[r²SCAN] monoclinic Al₅Zn₂Ag₄ (space group C2/m): electric field gradient Vzz at Zn = 1.93 ×10²¹ V/m², EFG asymmetry parameter η at the Zn site = 0.36, Zn quadrupolar coupling magnitude = 5.70 MHz, highest-frequency Zn NQR line = 1.67 MHz
[r2SCAN+rVV10] trigonal Rb₂CsBr₃ (space group P3̄m1): electric field gradient Vzz at Cs = -3.03 ×10²¹ V/m², EFG asymmetry parameter η at the Cs site = 0.00, Cs quadrupolar coupling magnitude = 0.252 MHz, highest-frequency Cs NQR line = 0.054 MHz, electric field gradient Vzz at Rb = 0.57 ×10²¹ V/m², EFG asymmetry parameter η at the Rb site = 0.00